indium zinc sulfide (ZnIn2S4) [Ama2]
functional: r2SCAN meta-GGA
cell volume V (Z = 4): 677.8 Å³

TiMoSi2 [Pmmm]
functional: PW91
unit cell volume: 58.00 Å³
number of formula units Z: 1

bismuth gallium oxide (BiGaO3) [Pc]
functional: r2SCAN meta-GGA
volume of the unit cell: 130.9 Å³
number of atoms in the cell: 10
volume per atom: 13.09 Å³

BaMgHfTiO6 [F-43m]
functional: GGA-PBEsol
cell volume: 508.5 Å³
number of atoms in the cell: 40

cesium nickel vanadium chloride (Cs2NiVCl6) [I4/mmm]
functional: GGA-PBE
unit cell volume: 514.4 Å³
number of formula units Z: 2
volume per atom: 25.72 Å³

inverse spinel cobalt ferrite [Imma]
functional: HSE06+D3
remark: D3 may have made this false
cell volume: 288.7 Å³
number of formula units Z: 4

niobium tin sulfide (Nb3SnS8) [P-4m2]
functional: GGA-PBE
unit cell volume: 237.2 Å³
number of formula units Z: 1
volume per atom: 19.77 Å³

zinc orthoarsenate (Zn3(AsO4)2) [C2/c]
functional: r2SCAN meta-GGA
cell volume: 696.3 Å³
number of atoms in the cell: 52

cadmium gallium telluride (CdGa2Te4) [P-42m]
functional: r2SCAN meta-GGA
cell volume: 229.3 Å³
number of atoms in the cell: 7

rubidium europium vanadium oxide (Rb3EuV2O8) [P-3m1]
functional: r2SCAN meta-GGA
unit cell volume (Z = 1): 250.0 Å³

TaW2Mo2 [R-3m]
functional: PET-OMat-S (machine-learned potential)
unit cell volume (hexagonal axes, 15 atoms): 245.4 Å³

hafnium titanium nitride (Hf2TiN) [Cmmm]
functional: PET-MAD-S 1.6 (machine-learned potential)
unit cell volume (Z = 2): 130.7 Å³

potassium lithium tantalum selenide (KLiTa2Se6) [R3]
functional: GGA-PBE
cell volume V (hexagonal axes): 754.7 Å³
number of formula units Z: 3

strontium silver copper germanide (SrAgCuGe2) [I-4m2]
functional: GGA-PBEsol
unit-cell volume (Z = 2): 194.8 Å³

Al4GaNAs4 [I-4]
functional: PET-OMAD-S (machine-learned potential)
unit cell volume (Z = 2): 390.5 Å³

cesium lithium gallium chloride (Cs2LiGaCl6) [R-3m]
functional: GGA-PBE
unit cell volume (hexagonal axes, Z = 6): 1683 Å³